Calculated properties

PBEsol+SOC predicts that the (010) face of orthorhombic CrAl (Pnma) (film thickness 4.1 Å) has a largest local spin magnetic moment μ_spin of 0.276 μ_B and a magnitude of the largest atomic orbital magnetic moment of 0.005 μ_B. r2SCAN+rVV10 shifted to the HSE06 gap gives trigonal Ba2SrBi2 (P-3m1) a theoretical absorption threshold measured from the band-gap energy of 0.51 eV, a direct absorption onset at α = 10 μm⁻¹ of 1.42 eV, an α_direct at λ = 589 nm of 21 per μm and a theoretical maximum power conversion efficiency of a 0.5 μm thick solar cell from direct absorption of 13.2 %. HSE06+SOC predicts that monoclinic cadmium tetraphosphide (P21/c) has an undoped electrical conductivity over relaxation time along the best-conducting direction at 600 K of 0.00032 ×10¹⁸ per Ω m s, an undoped electrical conductivity over relaxation time along the best-conducting direction at 900 K of 0.017 ×10¹⁸ per Ω m s, a second-largest principal value of intrinsic σ/τ at 600 K of 0.00018 ×10¹⁸ per Ω m s, a second-largest principal value of intrinsic σ/τ at 900 K of 0.011 ×10¹⁸ per Ω m s, an undoped electrical conductivity over relaxation time along the third principal axis at 600 K of 0.00014 ×10¹⁸ per Ω m s and an undoped electrical conductivity over relaxation time along the third principal axis at 900 K of 0.0077 ×10¹⁸ per Ω m s. r2SCAN+U gives Nb3MoO8 (Cm) a magnetic moment per atom of 0.00 μ_B/atom. r2SCAN meta-GGA predicts that cubic Lu3Zr (Pm-3m) (remark: doubtful) has an electron-phonon coupling constant λ of 0.920 and an electronic mean free path at T = 300 K of 1.489 nm. r2SCAN meta-GGA gives tetragonal NbV2Au2 (I4/mmm) a plasma frequency ωp of 3.27 eV, an rms Fermi velocity ⟨v_F²⟩^(1/2) of 3.41 ×10⁵ m/s, a bulk resistivity × electron mean free path of 16.7 ×10⁻¹⁶ Ω m², a smallest intraband plasma frequency of 2.76 eV, a highest plasma frequency ωp in any direction of 3.49 eV and a ρ0λ along the best axis of 14.3 ×10⁻¹⁶ Ω m². isotropic Eliashberg theory in r2SCAN gives tetragonal Cu5AgBe3Al (P4mm) (spin-orbit: if heavy) a r2SCAN superconducting transition temperature from isotropic Eliashberg theory including any spin-orbit correction of 0.0 K. AM05 predicts that tetragonal Ti2Co3Al3 (P4mm) has a theoretical band gap of 0.00 eV. r2SCAN+rVV10 with HSE06 band edges gives a Cr_Pd center in monoclinic PdGeO4 (C2/m) a ZPL energy for hole capture by the -1 charge state of 2.08 eV, an E_rel (h⁺ capture at q = -1) of 0.36 eV, a mean energy of the phonons coupled to hole capture by a centre of charge -1 of 71 meV, a lower bound on the Huang–Rhys factor S for hole capture in charge state -1 of 5.1, a ΔEb (classical, nonradiative hole capture, q = -1) of 2.04 eV and an Eem (radiative h⁺ capture, initial charge -1) of 1.72 eV. HSE06 hybrid DFT predicts that monoclinic SrMg2NiF8 (P2/m) (spiral order, spins rotating in 120° steps) has a theoretical band gap of 6.44 eV. r2SCAN+SOC predicts that CaAgSeF (P4/nmm) has a Seebeck coefficient S of the undoped material at 900 K of -441 μV/K. r2SCAN meta-GGA predicts that Hf5Zr4 (P63/mcm) has a theoretical band gap of 0.00 eV. DFT (PBEsol) predicts that tetragonal CoFe6Ni7 (P4/mmm) has a density of 8.928 g/cm^3, an average nearest-neighbour interatomic distance of 2.456 Å, an a-axis lattice constant of 2.456 Å, a c lattice constant of 24.81 Å and an average of the 12 shortest interatomic distances from the Co site of 2.456 Å. r2SCAN+rVV10 with HSE06 band edges gives orthorhombic Ag2SiO3(011) on a cubic ScNiBi(110) substrate an Ev(Ag2SiO3) - Ev(ScNiBi) of -1.87 eV and an Ec(Ag2SiO3) - Ec(ScNiBi) of -0.0552 eV. r2SCAN+rVV10 gives trigonal Li15Mg9Pd11AgSn12 (P3m1) (wavelength: 633, thickness: 10) a minimum plasma energy over polarizations of 5.49 eV, a middle principal plasma frequency normalised by the highest of 1, an energy width ΔE of the transparent range above the lowest plasmon resonance of 0.09 eV, a reflectivity R(λ = 633 nm) of 71 %, a localized surface plasmon resonance quality factor −ε1/ε2 at 633 nm of 2.26 and a CIE L* of 55. r2SCAN meta-GGA predicts that a self-trapped hole (STH) in β-BaCu4S3 (remark: The perfect crystal gains by a distortion that a defect or a carrier set off in another calculation, so it is probably unstable at 0 K, and these numbers are for the undistorted form; no self-trapped carrier was found) has a self-trapping energy of 0.00 eV. r2SCAN meta-GGA predicts that YAgSe2 (P-421m) has a one-dimensional rms displacement of Ag atoms at 298 K of 0.152 Å, a one-dimensional rms displacement of Y atoms at 298 K of 0.098 Å and a one-dimensional rms displacement of Se atoms at 298 K of 0.101 Å. r2SCAN meta-GGA predicts that orthorhombic boron thiophosphate (I222) (remark: signs depend on the cell's orientation) has a d14 (SHG) of -4.55 pm/V. r2SCAN+SOC gives orthorhombic NbCoNiPt (Pmmm) a MAE density of 0.54 MJ/m³ and a magneto-crystalline anisotropy energy E_MCA of 0.18 meV per magnetic atom. r2SCAN meta-GGA gives monoclinic Na2USnS4 (P2/m) an E_hull of 40 meV/atom, a cohesive energy of 4.21 eV atom⁻¹, a density of 4.62 g/cm^3 and a formation energy per atom including spin-orbit coupling of -1.368 eV atom⁻¹. r2SCAN+rVV10 predicts that LaIBr2 (Cmcm) has an E_hull of 12 meV/atom, a cohesive energy of 4.27 eV atom⁻¹, a density of 5.45 g/cm^3 and a formation energy per atom including spin-orbit coupling of -2.105 eV atom⁻¹. r2SCAN meta-GGA predicts that α-dizirconium oxide phosphate (remark: without LO-TO splitting) has a top zone-centre optical mode of 1142 cm-1. r2SCAN+U gives TaV2MoO6 (R3) an effective mass of holes in the a–b plane of 23 m0. r2SCAN meta-GGA predicts that Zr4CoSi (I422) has a DOS at the Fermi level of 0.68 per eV per atom. r2SCAN meta-GGA predicts that tetragonal ScMg8 (I4/mmm) has a real part of the relative permittivity at 633 nm of -23 and an imaginary part of the dielectric constant at a wavelength of 633 nm of 20. r2SCAN meta-GGA gives tetragonal CuZn4 (I4/m) a n(Cu 3d) per atom summed over filled states of 9.8, an occupied Cu 3d band center relative to the Fermi level of -3.72 eV, a n(Zn 3d) per atom summed over filled states of 10 and an occupied Zn 3d band center relative to the Fermi level of -8.14 eV. HSE06 hybrid DFT gives monoclinic AuAgS4 (P2/c) (+3% biaxial strain parallel to (001)) a theoretical band gap of 1.25 eV. r2SCAN meta-GGA gives Ni2RhPdSi2 (P4mm) a plasma frequency ωp of 3.84 eV, an rms Fermi velocity ⟨v_F²⟩^(1/2) of 4.72 ×10⁵ m/s, a bulk resistivity × electron mean free path of 16.5 ×10⁻¹⁶ Ω m², a smallest intraband plasma frequency of 3.50 eV, a highest plasma frequency ωp in any direction of 4.00 eV and a ρ0λ along the best axis of 15.9 ×10⁻¹⁶ Ω m². MACE-MPA-0 (machine-learned potential) gives rhombohedral V3Mo3Ge2 (R32) a K0 of 191 GPa. HSE06 hybrid DFT predicts that Sn_In–V_In in indium monophosphide (remark: Sn_In–v_In(0) can rearrange into a lower defect; Sn_In–v_In can rearrange into a lower defect; v_In(0) can rearrange into a lower defect; the host may rearrange around v_In(0); v_In can rearrange into a lower defect) has a complex binding energy for neutral defects (> 0 is attractive) of 1.21 eV. r2SCAN with HSE06 band edges predicts that interstitial Zn in zinc-blende GaAs (F-43m) has a ZPL energy for hole capture by the +1 charge state of 0.82 eV, an E_rel (h⁺ capture at q = +1) of 0.12 eV, an Eem (radiative h⁺ capture, initial charge +1) of 0.70 eV and an emission FWHM at 300 K for hole capture in charge state +1 of 0.19 eV. r2SCAN and PBEsol+U predicts that ZrV2Se4 (Cm) (remark: signs depend on the cell's orientation) has a piezoelectric charge coefficient d31 of 1.7 pC/N, a piezoelectric charge coefficient d32 of 2.9 pC/N, a piezoelectric charge coefficient d33 of -4.4 pC/N and a piezoelectric charge coefficient d35 of -5.7 pC/N.